Computed values

We ran MACE-MPA-0 (machine-learned potential) on tetragonal AgSbAs<sub>2</sub> [I-42d] and found that its lowest Γ-point phonon frequency excluding acoustic modes (imaginary reported as negative) is 39.27 1/cm.
When tetragonal MoGeP [P4/nmm] is calculated with DFT-PBEsol, the lowest Γ-point phonon frequency excluding acoustic modes (imaginary reported as negative) is 128.9 1/cm.
We ran DFT (LDA) on trigonal InGa<sub>3</sub>P<sub>3</sub>Sb [P3m1] and found that its lowest Γ-point phonon frequency excluding acoustic modes (imaginary reported as negative) is 42.94 1/cm.
We ran PET-OMat-S (machine-learned potential) on trigonal RuNi<sub>3</sub>Co<sub>2</sub> [P3m1] and found that its lowest Γ-point phonon frequency excluding acoustic modes (imaginary reported as negative) is 73.39 1/cm.
We ran EAM (force field) on B19 TiAu (under biaxial strain of +0.5% in the (001) plane) and found that its lowest Γ-point phonon frequency excluding acoustic modes (imaginary reported as negative) is 50.09 1/cm.
We ran DFT-PBEsol on monoclinic Ba<sub>2</sub>V<sub>3</sub>O<sub>9</sub> [P2<sub>1</sub>] and found that its lowest Γ-point phonon frequency excluding acoustic modes (imaginary reported as negative) is 49.86 1/cm.
We ran DFT-PBEsol on Sc3In2Al2N7 [R-3m] and found that its lowest Γ-point phonon frequency excluding acoustic modes (imaginary reported as negative) is 74.34 1/cm.
We ran DFT-HSE06 on B3GaP4 [P3m1] and found that its lowest Γ-point phonon frequency excluding acoustic modes (imaginary reported as negative) is 97.45 1/cm.
We ran r2SCAN+D3(BJ) on trigonal TiReS<sub>2</sub>Te<sub>2</sub> [P3m1] and found that its lowest Γ-point phonon frequency excluding acoustic modes (imaginary reported as negative) is 24.69 1/cm.
When monoclinic In<sub>3</sub>GaAlP<sub>5</sub> [Cm] is calculated with PET-OMat-S (machine-learned potential), the lowest Γ-point phonon frequency excluding acoustic modes (imaginary reported as negative) is 61.55 1/cm.
When LuSbI6 [C2] is calculated with rVV10, the lowest Γ-point phonon frequency excluding acoustic modes (imaginary reported as negative) is 35.51 1/cm.
When MgRuGa [Pmmm] (+2.4% biaxial strain in the (100) plane) is calculated with MACE-MPA-0 (machine-learned potential), the lowest Γ-point phonon frequency excluding acoustic modes (imaginary reported as negative) is 136.6 1/cm.
We ran Stillinger-Weber (force field) on Cd3HgS2Se2 [R3m] and found that its lowest Γ-point phonon frequency excluding acoustic modes (imaginary reported as negative) is 44.29 1/cm.
We ran SevenNet-l3i5 (machine-learned potential) on monoclinic SrCaTeO<sub>5</sub> [Cm] and found that its lowest Γ-point phonon frequency excluding acoustic modes (imaginary reported as negative) is 105.7 1/cm.
When tetragonal AuCuGa<sub>2</sub>Te<sub>4</sub> [I-42m] is calculated with optB88-vdW (remark: doubtful: the pseudopotential, basis or grid may have caused an error), the lowest Γ-point phonon frequency excluding acoustic modes (imaginary reported as negative) is 33.98 1/cm.
When GaB2N2P [I-4m2] is calculated with SevenNet-0 (machine-learned potential) (remark: doubtful: it relaxed to a cell whose proportions differ from the given one's by over 8%), the lowest Γ-point phonon frequency excluding acoustic modes (imaginary reported as negative) is 163.2 1/cm.